1. Ca2(SO3)(SO4) (P-1), electrons: HSE06 + spin-orbit coupling thermopower S with 1e+18 carriers/cm³ at 900 K -762 uV/K, thermopower S with 1e+19 carriers/cm³ at 900 K -564 uV/K, thermopower S with 1e+20 carriers/cm³ at 900 K -366 uV/K, thermopower S with 1e+21 carriers/cm³ at 900 K -171 uV/K
2. cesium mercury sulfide Cs2Hg3S4 (Ibam), mobile electrons: HSE06 + spin-orbit coupling thermopower S with 1e+18 carriers/cm³ at 900 K -488 uV/K, thermopower S with 1e+19 carriers/cm³ at 900 K -293 uV/K, thermopower S with 1e+20 carriers/cm³ at 900 K -123 uV/K
3. barium yttrium oxide Ba2Y2O5 (P4/mmm), mobile electrons: r2SCAN + spin-orbit coupling thermopower S with 1e+18 carriers/cm³ at 900 K -597 uV/K, thermopower S with 1e+19 carriers/cm³ at 900 K -399 uV/K, thermopower S with 1e+20 carriers/cm³ at 900 K -209 uV/K, thermopower S with 1e+21 carriers/cm³ at 900 K -71 uV/K
4. Bi2Sb2Te3Se3 (R3m), mobile electrons: HSE06 + spin-orbit coupling thermopower S with 1e+20 carriers/cm³ at 900 K -108 uV/K
5. CdZnSe2 (Cm), electrons: HSE06 + spin-orbit coupling thermopower S with 1e+18 carriers/cm³ at 900 K -375 uV/K, thermopower S with 1e+19 carriers/cm³ at 900 K -190 uV/K, thermopower S with 1e+20 carriers/cm³ at 900 K -64 uV/K
6. intermetallic SrGaSn (P6_3/mmc), mobile electrons: HSE06 + spin-orbit coupling thermopower S with 1e+18 carriers/cm³ at 900 K -27 uV/K, thermopower S with 1e+19 carriers/cm³ at 900 K -27 uV/K, thermopower S with 1e+20 carriers/cm³ at 900 K -28 uV/K, thermopower S with 1e+21 carriers/cm³ at 900 K -39 uV/K
7. SrHf(BO3)2 (R-3), holes: HSE06 + spin-orbit coupling thermopower S with 1e+18 carriers/cm³ at 900 K 821 uV/K, thermopower S with 1e+19 carriers/cm³ at 900 K 622 uV/K, thermopower S with 1e+20 carriers/cm³ at 900 K 424 uV/K, thermopower S with 1e+21 carriers/cm³ at 900 K 228 uV/K
8. laurionite-type barium hydroxychloride, holes: HSE06 + spin-orbit coupling thermopower S with 1e+18 carriers/cm³ at 900 K 816 uV/K, thermopower S with 1e+19 carriers/cm³ at 900 K 618 uV/K, thermopower S with 1e+20 carriers/cm³ at 900 K 420 uV/K, thermopower S with 1e+21 carriers/cm³ at 900 K 223 uV/K
9. lead tantalum vanadium oxide PbTa2V2O11 (R-3m), mobile electrons: HSE06 + spin-orbit coupling thermopower S with 1e+18 carriers/cm³ at 900 K -727 uV/K, thermopower S with 1e+19 carriers/cm³ at 900 K -529 uV/K, thermopower S with 1e+20 carriers/cm³ at 900 K -336 uV/K, thermopower S with 1e+21 carriers/cm³ at 900 K -165 uV/K
10. SrTaAsO6 (P312), holes: HSE06 + spin-orbit coupling (remark: The holes are so heavy that they may hop rather than move in bands, which the calculation assumes) thermopower S with 1e+18 carriers/cm³ at 900 K 885 uV/K, thermopower S with 1e+19 carriers/cm³ at 900 K 687 uV/K, thermopower S with 1e+20 carriers/cm³ at 900 K 489 uV/K, thermopower S with 1e+21 carriers/cm³ at 900 K 290 uV/K
11. Rb3OBr (Pm-3m), holes: HSE06 + spin-orbit coupling thermopower S with 1e+18 carriers/cm³ at 900 K 846 uV/K, thermopower S with 1e+19 carriers/cm³ at 900 K 648 uV/K, thermopower S with 1e+20 carriers/cm³ at 900 K 450 uV/K, thermopower S with 1e+21 carriers/cm³ at 900 K 253 uV/K
12. AgHg2AlTe4 (I-42m), holes: r2SCAN + spin-orbit coupling (remark: The undoped crystal's own electrons and holes change the coefficient by 10 μV/K or more up to 10¹⁸ per cm³ at 600 K and up to 10¹⁹ at 900 K, and the second set's often at heavier doping and lower temperature too. Those values, of which some even have their sign reversed, hang on the gap, and on giving electrons and holes the same relaxation time. r2SCAN usually makes a gap too narrow. HSE06 gives these bands a gap of 0.74 eV) thermopower S with 1e+18 carriers/cm³ at 900 K -116 uV/K, thermopower S with 1e+19 carriers/cm³ at 900 K 291 uV/K, thermopower S with 1e+20 carriers/cm³ at 900 K 244 uV/K, thermopower S with 1e+21 carriers/cm³ at 900 K 96 uV/K
13. Ca3WO6 (tricalcium tungstate) (C2/m), holes: HSE06 + spin-orbit coupling (remark: The holes are so heavy that they may hop rather than move in bands, which the calculation assumes) thermopower S with 1e+18 carriers/cm³ at 900 K 888 uV/K, thermopower S with 1e+19 carriers/cm³ at 900 K 689 uV/K, thermopower S with 1e+20 carriers/cm³ at 900 K 491 uV/K, thermopower S with 1e+21 carriers/cm³ at 900 K 292 uV/K
14. Y3O3S (R-3), mobile electrons: HSE06 + spin-orbit coupling thermopower S with 1e+18 carriers/cm³ at 900 K -639 uV/K, thermopower S with 1e+19 carriers/cm³ at 900 K -444 uV/K, thermopower S with 1e+20 carriers/cm³ at 900 K -252 uV/K, thermopower S with 1e+21 carriers/cm³ at 900 K -94 uV/K
15. TaS3 (tantalum trisulfide) (P2_1/m), holes: r2SCAN + spin-orbit coupling (remark: The undoped crystal's own electrons and holes change the coefficient by 10 μV/K or more up to 10¹⁹ per cm³ at 300 K, up to 10²⁰ at 600 K and up to 10²⁰ at 900 K, and the second set's often at heavier doping and lower temperature too. Those values, of which some even have their sign reversed, hang on the gap, and on giving electrons and holes the same relaxation time. r2SCAN usually makes a gap too narrow. HSE06 gives these bands a gap of 0.49 eV) thermopower S with 1e+18 carriers/cm³ at 900 K -15 uV/K, thermopower S with 1e+19 carriers/cm³ at 900 K -6 uV/K, thermopower S with 1e+20 carriers/cm³ at 900 K 84 uV/K, thermopower S with 1e+21 carriers/cm³ at 900 K 126 uV/K
16. Ag2TiTeO6 (R3), mobile electrons: r2SCAN + spin-orbit coupling thermopower S with 1e+18 carriers/cm³ at 900 K -582 uV/K, thermopower S with 1e+19 carriers/cm³ at 900 K -392 uV/K, thermopower S with 1e+20 carriers/cm³ at 900 K -209 uV/K, thermopower S with 1e+21 carriers/cm³ at 900 K -66 uV/K
17. Ca3Ga3TaSi2O14 (P321), electrons: HSE06 + spin-orbit coupling thermopower S with 1e+18 carriers/cm³ at 900 K -649 uV/K, thermopower S with 1e+19 carriers/cm³ at 900 K -452 uV/K, thermopower S with 1e+20 carriers/cm³ at 900 K -260 uV/K, thermopower S with 1e+21 carriers/cm³ at 900 K -93 uV/K
18. cadmium zinc telluride Cd3ZnTe4 (P-43m), mobile electrons: r2SCAN + spin-orbit coupling thermopower S with 1e+18 carriers/cm³ at 900 K -348 uV/K, thermopower S with 1e+19 carriers/cm³ at 900 K -169 uV/K
19. DyBi2O4I (P4/mmm), holes: r2SCAN + spin-orbit coupling thermopower S with 1e+18 carriers/cm³ at 900 K 727 uV/K, thermopower S with 1e+19 carriers/cm³ at 900 K 530 uV/K, thermopower S with 1e+20 carriers/cm³ at 900 K 333 uV/K, thermopower S with 1e+21 carriers/cm³ at 900 K 148 uV/K
20. CaVF7 (P21/m), holes: HSE06 + spin-orbit coupling (remark: The holes are so heavy that they may hop rather than move in bands, which the calculation assumes) thermopower S with 1e+18 carriers/cm³ at 900 K 883 uV/K, thermopower S with 1e+19 carriers/cm³ at 900 K 684 uV/K, thermopower S with 1e+20 carriers/cm³ at 900 K 486 uV/K, thermopower S with 1e+21 carriers/cm³ at 900 K 288 uV/K
21. Ag4HgGe2S7 (Cc), mobile electrons: r2SCAN + spin-orbit coupling thermopower S with 1e+18 carriers/cm³ at 900 K -412 uV/K, thermopower S with 1e+19 carriers/cm³ at 900 K -231 uV/K, thermopower S with 1e+20 carriers/cm³ at 900 K -86 uV/K
22. Ag4CdGe2S7 (Cc), mobile electrons: r2SCAN + spin-orbit coupling thermopower S with 1e+18 carriers/cm³ at 900 K -424 uV/K, thermopower S with 1e+19 carriers/cm³ at 900 K -234 uV/K, thermopower S with 1e+20 carriers/cm³ at 900 K -85 uV/K
23. calcium lutetium oxide CaLu2O4 (Fd-3m), mobile electrons: r2SCAN + spin-orbit coupling thermopower S with 1e+18 carriers/cm³ at 900 K -528 uV/K, thermopower S with 1e+19 carriers/cm³ at 900 K -332 uV/K, thermopower S with 1e+20 carriers/cm³ at 900 K -156 uV/K
24. zirconium aluminum carbide Zr3Al4C6 (R-3m), mobile electrons: r2SCAN + spin-orbit coupling (remark: The undoped crystal's own electrons and holes change the coefficient by 10 μV/K or more up to 10²¹ per cm³ at 300 K, up to 10²¹ at 600 K and up to 10²¹ at 900 K, and the second set's often at heavier doping and lower temperature too. Those values, of which some even have their sign reversed, hang on the overlap, and on giving electrons and holes the same relaxation time. r2SCAN can close a real gap. HSE06 gives these bands no gap) thermopower S with 1e+18 carriers/cm³ at 900 K 4 uV/K, thermopower S with 1e+19 carriers/cm³ at 900 K 4 uV/K, thermopower S with 1e+21 carriers/cm³ at 900 K 0 uV/K
25. AuAsTe (Pca2_1), holes: r2SCAN + spin-orbit coupling (remark: The undoped crystal's own electrons and holes change the coefficient by 10 μV/K or more up to 10¹⁸ per cm³ at 600 K and up to 10¹⁹ at 900 K, and the second set's often at heavier doping and lower temperature too. Those values, of which some even have their sign reversed, hang on the gap, and on giving electrons and holes the same relaxation time. r2SCAN usually makes a gap too narrow. HSE06 gives these bands a gap of 0.72 eV) thermopower S with 1e+18 carriers/cm³ at 900 K -24 uV/K, thermopower S with 1e+19 carriers/cm³ at 900 K 232 uV/K, thermopower S with 1e+20 carriers/cm³ at 900 K 302 uV/K, thermopower S with 1e+21 carriers/cm³ at 900 K 136 uV/K
26. CsSnPS4 (Pnma), holes: r2SCAN + spin-orbit coupling thermopower S with 1e+18 carriers/cm³ at 900 K 701 uV/K, thermopower S with 1e+19 carriers/cm³ at 900 K 503 uV/K, thermopower S with 1e+20 carriers/cm³ at 900 K 304 uV/K, thermopower S with 1e+21 carriers/cm³ at 900 K 107 uV/K
27. BaTe3 (barium tritelluride) (P-42_1m), holes: HSE06 + spin-orbit coupling thermopower S with 1e+18 carriers/cm³ at 900 K 770 uV/K, thermopower S with 1e+19 carriers/cm³ at 900 K 587 uV/K, thermopower S with 1e+20 carriers/cm³ at 900 K 389 uV/K, thermopower S with 1e+21 carriers/cm³ at 900 K 193 uV/K
28. gallium aluminum arsenide Ga7AlAs8 (F-43m), holes: r2SCAN + spin-orbit coupling thermopower S with 1e+18 carriers/cm³ at 900 K 624 uV/K, thermopower S with 1e+19 carriers/cm³ at 900 K 435 uV/K, thermopower S with 1e+20 carriers/cm³ at 900 K 249 uV/K, thermopower S with 1e+21 carriers/cm³ at 900 K 106 uV/K
29. cesium copper chloride CsCu2Cl3 (Cmcm), mobile electrons: r2SCAN + spin-orbit coupling thermopower S with 1e+18 carriers/cm³ at 900 K -525 uV/K, thermopower S with 1e+19 carriers/cm³ at 900 K -329 uV/K, thermopower S with 1e+20 carriers/cm³ at 900 K -149 uV/K
30. stannite Ag2CdSnS4, mobile electrons: HSE06 + spin-orbit coupling thermopower S with 1e+18 carriers/cm³ at 900 K -418 uV/K, thermopower S with 1e+19 carriers/cm³ at 900 K -228 uV/K, thermopower S with 1e+20 carriers/cm³ at 900 K -85 uV/K
31. Ag3PTe4 (Pmn21), electrons: r2SCAN + spin-orbit coupling (remark: The undoped crystal's own electrons and holes change the coefficient by 10 μV/K or more up to 10¹⁸ per cm³ at 300 K, up to 10¹⁹ at 600 K and up to 10²⁰ at 900 K, and the second set's often at heavier doping and lower temperature too. Those values, of which some even have their sign reversed, hang on the gap, and on giving electrons and holes the same relaxation time. r2SCAN usually makes a gap too narrow. HSE06 gives these bands a gap of 0.52 eV) thermopower S with 1e+18 carriers/cm³ at 900 K 1 uV/K, thermopower S with 1e+19 carriers/cm³ at 900 K -36 uV/K, thermopower S with 1e+20 carriers/cm³ at 900 K -196 uV/K, thermopower S with 1e+21 carriers/cm³ at 900 K -99 uV/K
32. NH4AsO2 (ammonium metaarsenite) (P2_1/c), holes: r2SCAN + spin-orbit coupling thermopower S with 1e+18 carriers/cm³ at 900 K 788 uV/K, thermopower S with 1e+19 carriers/cm³ at 900 K 589 uV/K, thermopower S with 1e+20 carriers/cm³ at 900 K 391 uV/K, thermopower S with 1e+21 carriers/cm³ at 900 K 192 uV/K